[DFT (PBEsol)] WC-type niobium(III) nitride, (10-10)-plane biaxial strain: -3%: c lattice constant = 2.771 angstrom, theoretical density = 8.690 g/cm3, ⟨dNN⟩ = 2.173 angstrom, minimum distance from Nb to its nearest neighbors = 2.173 angstrom, longest Nb–X distance (X = first-shell neighbor) = 2.200 angstrom, perpendicular strain ε⊥ along the (10-10) normal = 1.886 %; vs expt.: unstrained NbN (WC type, P-6m2): a = 2.95, c = 2.772 Å (N-deficient, NbN0.80-NbN0.90); unstrained NbN (rock-salt (B1), Fm-3m): density 8.48 g/cm³ (theoretical density from lattice constant)
[DFT (r2SCAN)] Pd8GeSb2 (space group Immm): V/N = 16.5 Å³/atom
[r2SCAN+rVV10] orthorhombic LiYPaSe4 (space group Imma, no. 74): electron effective mass for density of states calculations = 1.6 m_e, effective density of states in the conduction band at 300 K = 5e+19 per cm³, E(next same-spin CB) − E(lowest CB) = 0.00 eV, mh* (DOS) = 23 m_e, 300 K effective density of valence-band states NV = 2.8e+21 per cm³, valence-band separation Ev1 − Ev2 within the VBM spin channel = 0.00 eV
[r2SCAN+U] monoclinic Co3(C2O4)(SeO3)2 (space group C2/m, no. 12), evaluated at temperature T = 600 K: wavenumber below which modes carry 50% of the heat in a polycrystal with 100 nm grains = 59 cm-1, wavenumber below which modes carry 90% of the heat in a polycrystal with 100 nm grains = 181 cm-1
[r2SCAN+SOC] skutterudite iridium triarsenide (remark: The undoped crystal's own electrons and holes change the coefficient by 10 μV/K or more up to 10¹⁸ per cm³ at 600 K and up to 10¹⁸ at 900 K, and the second set's often at heavier doping and lower temperature too. Those values hang on the gap, and on giving electrons and holes the same relaxation time. r2SCAN usually makes a gap too narrow. HSE06 gives these bands a gap of 0.78 eV): intrinsic carrier concentration at 300 K = 1.7e+15 per cm³, intrinsic carrier concentration at 600 K = 3.7e+17 per cm³, intrinsic carrier concentration at 900 K = 3e+18 per cm³
[hybrid DFT (HSE06)] tetragonal Sr2PdPt4Si3 (space group P-4m2, no. 115): calculated bandgap energy = 0.00 eV
[optB88-vdW] hexagonal Ti3Cu4Si2 (space group P-62m, no. 189): formation enthalpy = -0.38 eV per atom
[DFT (r2SCAN)] monoclinic AuGeSiP3 (space group Cm, no. 8), evaluated at temperature T = 600 K: frequency at 50% cumulative lattice thermal conductivity = 35 cm-1, frequency at 90% cumulative lattice thermal conductivity = 152 cm-1
[DFT (r2SCAN)] orthorhombic Y2PdPt (space group Pmn2_1, no. 31): bulk modulus B = 100 GPa
[r2SCAN+rVV10 with HSE06 band edges] CuAlSe2 (110) [I-42d] grown on CdTe (100) [F-43m], coincidence cell 2: VBM of CuAlSe2 relative to CdTe = -0.281 eV, CBM of CuAlSe2 relative to CdTe = 0.737 eV
[r2SCAN+rVV10] orthorhombic CaSn2Te4 (space group Cmcm, no. 63): ε″ (interband, 0.5 eV) = 27, ε″ (interband, 0.75 eV) = 47, ε″ (interband, 1 eV) = 25, ε″ (interband, 1.25 eV) = 14, ε″ (interband, 1.5 eV) = 16, ε″ (interband, 2 eV) = 17
[r2SCAN+rVV10] film of BaSe3 (100) [P-42_1m] on B (10-11) [R-3m]: shortest interatomic distance across the interface = 2.07 angstrom, interface dipole barrier = -0.316 eV
[PBEsol+U] Hf2TiO5 (space group Cmc21): magnetic moment per atom = 0.25 μ_B/atom
[r2SCAN+rVV10] tetragonal lead diselenide (space group I4/mcm, no. 140): bandgap calculated with spin–orbit coupling (SOC) = 0.00 eV
[r2SCAN+rVV10] amorphous C56H28Si11O5 at 1.690 g/cm³ (remark: a learned potential made the glass; this method failed its lab check; its conductivities tend to be low): thermal conductivity (Allen-Feldman, 300 K) = 0.619 W m-1 K-1, heat diffusivity at 300 K = 0.406 mm²/s
[DFT (r2SCAN)] Ba2SrPd2 (space group P4/mbm): Sr NQCC (absolute value) = 23.7 MHz, maximum strontium nuclear quadrupole resonance (NQR) frequency = 3.96 MHz, palladium electric field gradient (Vzz) = -7.06 ×10²¹ V/m², EFG asymmetry parameter η at the Pd site = 0.05, Pd NQCC (absolute value) = 113 MHz, maximum palladium nuclear quadrupole resonance (NQR) frequency = 33.8 MHz
[DFT (r2SCAN)] zinc rhodate spinel: shear modulus G = 63 GPa, Young's modulus = 171 GPa
[PET-OMat-S (machine-learned potential)] rhombohedral Ba2Pt2Al (space group R-3m, no. 166), (10-10) face, slab thickness = 3.8 Å (remark: doubtful: the cells may differ in a second way, such as a distortion that only some of them made, so their differences needn't come from the stated change): surface formation energy = 0.44 J/m2
[DFT (PBEsol)] SrHfPd2 (space group P4/mmm): mean ρ0 × λ over crystal directions = 14.08 10⁻¹⁶ Ω m², in-plane ρλ product = 13.16 10⁻¹⁶ Ω m², c-axis resistivity–mean free path product = 16.37 10⁻¹⁶ Ω m², Poisson's ratio (Voigt–Reuss–Hill average) = 0.322, longitudinal wave speed cL in a polycrystal = 3.700 km s⁻¹, shear sound speed (polycrystalline) = 1.896 km s⁻¹
[r2SCAN with HSE06 band edges] alpha-anhydrous magnesium sulfate, vacancy on the O sublattice, 8g site at (0.23, 0.46, 0.25), under growth conditions most favorable to the defect (remark: further charges may be stable): charge-state +2 formation energy (EF at the VB maximum) = -1.06 eV, charge-state +1 formation energy (EF at the VB maximum) = -0.44 eV, charge-state 0 formation energy (EF at the VB maximum) = 1.43 eV
[DFT (r2SCAN)] Sr2NdBiO6 (space group P21/c): phonon contribution to the Helmholtz free energy (T = 50 K) = 50 meV per atom, phonon contribution to the Helmholtz free energy (T = 100 K) = 48 meV per atom, phonon contribution to the Helmholtz free energy (T = 200 K) = 34 meV per atom, phonon contribution to the Helmholtz free energy (T = 298 K) = 12 meV per atom, phonon contribution to the Helmholtz free energy (T = 600 K) = -95 meV per atom, phonon contribution to the Helmholtz free energy (T = 1000 K) = -295 meV per atom
[DFT (r2SCAN)] tetragonal ordered Rb0.5K0.5InPb (space group P4mm, no. 99): unscreened free-electron (Drude) plasma energy = 3.35 eV, lowest principal unscreened plasma frequency = 0.77 eV, energy of the lowest plasmon mode = 9.33 eV, total solar absorptance of an opaque surface = 51 %, daylight transmittance of a 10 nm film = 33 %, width of the hyperbolic frequency range = 0.51 eV
[DFT (r2SCAN)] rhombohedral Y2PtAl6Ge4 (space group R-3m, no. 166): bulk modulus B = 89 GPa
[DFT (r2SCAN)] tetragonal SrPd2Au4 (space group I4/mmm, no. 139), (101) face: surface formation energy = 1.00 J/m2
[DFT (r2SCAN)] hexagonal Sm8CoGa3 (space group P6_3mc, no. 186): mean Sm Bader volume = 23.3 Å3, mean Co Bader volume = 28.4 Å3, mean Ga Bader volume = 34.5 Å3
[hybrid DFT (HSE06)] trigonal NdCrTeO6 (space group P-31c, no. 163) (remark: 4f moments left out): highest Cr on-site moment magnitude within atom-centered spheres = 2.45 μ_B
[r2SCAN+rVV10 shifted to the HSE06 gap] C5H8ClN5O6 (space group P-1): n∞ = 1.76, ε∞ = 3.11, refractive index at 589 nm = 1.82, Δn(λ → ∞) = 0.409, double refraction for 589 nm light = 0.493, Abbe number Vd = 17
[DFT (r2SCAN)] monoclinic La2AgAl3 (space group Cm, no. 8): CIE 1976 lightness = 80, CIELAB a* (+ red, − green) = 0.00, color parameter b* = -1, chroma in the CIE L*a*b* colour space = 1
[DFT (r2SCAN)] monoclinic MgCu5 (space group C2/m, no. 12): worst-axis ρ0λ = 9.28 ×10⁻¹⁶ Ω m²
[rev-vdW-DF2] Ge4SSeTe2 (space group R3m): calculated bandgap energy = 0.49 eV
[hybrid DFT (HSE06)] monoclinic germanium(II) sulfide (space group P2_1/m, no. 11): calculated bandgap energy = 0.64 eV; vs expt.: GeS (orthorhombic, Pnma): band gap 1.8 eV
[r2SCAN+SOC] rhombohedral Bi3O3S (space group R-3, no. 148), hole-type charge carriers (remark: The undoped crystal's own electrons and holes change the coefficient by 10 μV/K or more up to 10²¹ per cm³ at 300 K, up to 10²¹ at 600 K and up to 10²¹ at 900 K, and the second set's often at heavier doping and lower temperature too. Those values hang on the overlap, and on giving electrons and holes the same relaxation time. r2SCAN can close a real gap. HSE06 gives these bands no gap): S (900 K, doping 1e+18 cm⁻³) = 6 μV K⁻¹, S (900 K, doping 1e+19 cm⁻³) = 6 μV K⁻¹, S (900 K, doping 1e+20 cm⁻³) = 7 μV K⁻¹, S (900 K, doping 1e+21 cm⁻³) = 9 μV K⁻¹